Simulation summary

tetragonal NiPd2HfGe2 (space group P-4m2) | GGA-PBEsol | density of states within about 0.2 eV of the Fermi level 0.656 states/eV per atom
orthorhombic IrRhCr2 (space group Cmmm) | r²SCAN (remark: metallic, and in good metals electrons carry most of the heat) | bulk over shear modulus 1.79 | longitudinal sound speed 5.45 km/s | transverse sound speed 3.09 km/s | mean sound speed 3.43 km/s | Debye temperature 428 K | minimum lattice thermal conductivity 1.1 W/(m K)
trigonal ZrAgRbBr6 (space group P-31c) | r2SCAN+rVV10 | quadrupole coupling size (Br) 94.1 MHz | highest NQR line (Br) 48.8 MHz
rhombohedral CeK2CsI6 (space group R3) | HSE | sizes of the largest moments within atomic spheres (Ce) 1.01 μB